First-principles data

KLaHf2O6 (space group C2/m, No. 12) by MACE-MPA-0 (machine-learned potential) → volume of the conventional unit cell 382.2 Å³, number of formula units Z 2
CuSn2Sb (space group R3m, No. 160) by PET-OMAD-S (machine-learned potential) → unit cell volume (hexagonal axes) 284.8 Å³, number of formula units Z 3
YMn2Si2 (space group I4/mmm, No. 139) by PET-OMat-S (machine-learned potential) → unit cell volume 156.4 Å³, number of atoms in the cell 10
BaLa2Ga2As4 (space group P21/c, No. 14) by DFT (r2SCAN) → volume of the unit cell 1005 Å³, number of formula units Z 4
ZrVSbO7 (space group P2/c, No. 13) by r2SCAN+rVV10 → unit cell volume (20 atoms) 272.8 Å³, volume per atom 13.64 Å³
KSrBi2O6 (space group I-42m) by DFT (r2SCAN) → cell volume (20 atoms) 300.2 Å³
Mg4ZnS2Te3 (space group R3m) by PBE0 → unit cell volume (hexagonal axes) 842.4 Å³, number of formula units Z 3
AgF2H (space group R-3m, No. 166) by rSCAN → unit cell volume (hexagonal axes) 165.5 Å³, number of atoms in the cell 12
SrGaH5 (space group F-43m, No. 216) by hybrid DFT (HSE06) → unit cell volume (28 atoms) 303.8 Å³
SrZnAl3 (space group I-4m2, No. 119) by DFT (r2SCAN) → cell volume (Z = 2) 214.8 Å³, volume per atom 21.48 Å³
Sn7S5Se2 (space group R-3m) by DFT (LDA) → unit-cell volume (hexagonal axes, Z = 3) 999.3 Å³
Li3Sc3Ag3Al2Ga (space group Imm2, No. 44) by Hartree-Fock+SOC → volume of the unit cell 444.3 Å³, number of formula units Z 2, volume per atom 18.51 Å³
HfSn2Te6 (space group P-3m1, No. 164) by optB88-vdW → conventional cell volume 301.3 Å³, number of formula units Z 1
CsYTe2 (space group R-3m, No. 166) by PET-OMAD-S (machine-learned potential) → unit cell volume (hexagonal axes) 452.4 Å³, number of atoms in the cell 12
Ti2Mo3Si3 (space group I4/m) by DFT (r2SCAN) → volume of the conventional unit cell 464.0 Å³, number of formula units Z 4
Cs4Ba2Cl4IBr3 (space group Amm2) by DFT-PBEsol → unit cell volume 1270 Å³, number of formula units Z 2
MgCoF4 (space group Cmmm) by PET-OMat-S (machine-learned potential) → conventional cell volume 140.9 Å³, number of formula units Z 2, volume per atom 11.74 Å³
In6Ga2Te7S (space group Amm2, No. 38) by DFT-PBEsol → volume of the conventional unit cell (32 atoms) 937.9 Å³
Mn2ReO6 (space group P42/mnm, No. 136) by r2SCAN+rVV10 → unit cell volume 185.6 Å³, number of atoms in the cell 18, volume per atom 10.31 Å³
NbCo2Ag (space group Pm-3m, No. 221) by rMS-RPBEl → unit cell volume (16 atoms) 220.9 Å³, volume per atom 13.80 Å³
orthorhombic WTe2 by revPBE+D3 → conventional cell volume (Z = 4) 285.2 Å³
NiIrH6 (space group P-1, No. 2) by DFT (r2SCAN) → volume of the unit cell 215.4 Å³, number of atoms in the cell 32
InGaAl3Sb5 (space group Imm2, No. 44) by hybrid DFT (HSE06) → cell volume (20 atoms) 606.7 Å³
Sc3OsC4 (space group Immm) by DFT (r2SCAN) → conventional cell volume 184.3 Å³, number of formula units Z 2, volume per atom 11.52 Å³
Cs10LiBiCu4Nb4Te20 (space group C2, No. 5) by r2SCAN+rVV10 → unit-cell volume 3034 Å³, number of formula units Z 2, volume per atom 37.92 Å³
MgCdZnSe2S (space group P1, No. 1) by hybrid DFT (HSE06) → unit cell volume (Z = 2) 298.1 Å³
CsAgSe4 (space group P212121, No. 19) by DFT-PBEsol → unit-cell volume (Z = 4) 707.2 Å³
Ta2O5 (space group Pmmn, No. 59) by MACE-MPA-0+D3(BJ) (machine-learned potential) → volume of the unit cell (Z = 2) 196.7 Å³
thiospinel NiFe2S4 by DFT (r2SCAN) → unit cell volume (Z = 8) 835.0 Å³, volume per atom 14.91 Å³
L12 YPd3 (space group Pm-3m) by r2SCAN0 → unit cell volume (Z = 1) 67.92 Å³
InGaTe (space group P3m1) by rev-vdW-DF2 → volume of the unit cell 85.35 Å³, number of atoms in the cell 3
Ba2H3I (space group P-3m1) by DFT (r2SCAN) → volume of the conventional unit cell (Z = 1) 142.7 Å³